* LaTiAu₂Zn in I4̄m2: DFT-HSE06 volume of the unit cell (10 atoms) 212.7 Å³
* NaCl-type platinum carbide: DFT-r2SCAN cell volume V 88.00 Å³, number of atoms in the cell 8
* PtPdPb in C2/m: DFT-HSE06 unit cell volume 218.3 Å³, number of atoms in the cell 12, volume per atom 18.19 Å³
* MgLa2O4 in Cmce: DFT-r2SCAN volume of the conventional unit cell (28 atoms) 384.8 Å³
* Tl4Nb2S11 in P-1: PBE+D3 (remark: D3 may have made this false) unit cell volume (34 atoms) 893.2 Å³
* spinel disodium tungstate: PBE+D3 unit cell volume (Z = 8) 759.4 Å³
* NaCl-type lutetium monotelluride: PBE+D3 volume of the unit cell (Z = 4) 217.4 Å³, volume per atom 27.17 Å³
* YAl₃O₆ in C2/m: MACE-MPA-0 (machine-learned potential) conventional cell volume (20 atoms) 233.1 Å³
* Ti3V2N5 in R-3m: DFT-PBEsol cell volume (hexagonal axes, Z = 3) 268.1 Å³
* Co5Ni2Pt in Pmmn: DFT-r2SCAN cell volume V (Z = 2) 180.8 Å³
* MgHg₂Te₃ in Cmc2₁: DFT-HSE06 volume of the conventional unit cell (24 atoms) 835.7 Å³, volume per atom 34.82 Å³
* Al₄TaNb₃O₁₆ in P2: DFT-r2SCAN conventional cell volume 241.0 Å³, number of atoms in the cell 24, volume per atom 10.04 Å³
* Sc₂CoIn₈ in P4/mmm: DFT-r2SCAN unit cell volume (11 atoms) 236.9 Å³
* ThRhGa in P6̄2m: DFT-r2SCAN unit cell volume (9 atoms) 182.8 Å³, volume per atom 20.31 Å³
* Y₁₆C₇NS₈ in P1̄: DFT-HSE06 unit cell volume 597.8 Å³, number of atoms in the cell 32
* MgCdZn₂As₄ in P2₁: DFT-r2SCAN volume of the unit cell (16 atoms) 339.7 Å³, volume per atom 21.23 Å³
* Ge5Si3 in R3m: SevenNet-0 (machine-learned potential) unit cell volume (hexagonal axes) 532.1 Å³, number of formula units Z 3
* La₄InSbS₉ in P4₁2₁2: PBE0 conventional cell volume (Z = 8) 3031 Å³
* Li₄H₃O₃Cl in P2₁/m: DFT-PBEsol conventional cell volume 239.4 Å³, number of formula units Z 2
* MoRu₂Zn in Fm3̄m: DFT-r2SCAN unit cell volume 223.8 Å³, number of atoms in the cell 16, volume per atom 13.99 Å³
* Be2Cd2S3Te in R3m: DFT-r2SCAN cell volume (hexagonal axes, 24 atoms) 525.3 Å³
* SnHg5S3TeSe2 in Cm: DFT-r2SCAN volume of the unit cell (24 atoms) 610.7 Å³
* Sr5Ca3N4Se in Cm: PET-OMat-S (machine-learned potential) unit cell volume (26 atoms) 671.9 Å³
* CsRb₂Au₃Sb₂ in R3̄m: SCAN unit cell volume (hexagonal axes, Z = 3) 826.4 Å³
* Ta₂V₂WCr in P4mm: DFT-r2SCAN unit cell volume (6 atoms) 89.85 Å³
* KLiCu₂Br₄ in I222: PET-MAD-S 1.6 (machine-learned potential) unit cell volume 444.8 Å³, number of atoms in the cell 16
* BaSrZr₂O₆ in P6̄m2: MACE-MPA-0 (machine-learned potential) cell volume 470.9 Å³, number of atoms in the cell 30
* Ta₂IrCo₅ in Amm2: DFT-PBEsol unit cell volume 194.7 Å³, number of formula units Z 2
* CdHg₂S₂Se in R3m: DFT-PBEsol conventional cell volume (hexagonal axes, Z = 3) 472.7 Å³
* Ca₂IrAgN in P4/mmm: DFT-r2SCAN unit cell volume (5 atoms) 96.19 Å³
* RbLi3In4H4 in Pm: DFT-PBEsol volume of the conventional unit cell 277.3 Å³, number of atoms in the cell 12
* AgNb2Se4 in P3m1: r2SCAN+rVV10 conventional cell volume 149.2 Å³, number of formula units Z 1